a learned potential, in random cells that it relaxed and DFT didn't predicts that rhombohedral LiIr (#160) (pair: Ir Li) has a chemical ordering energy from an ML potential on its own optimized structures, without DFT reoptimization of 192 meV/atom.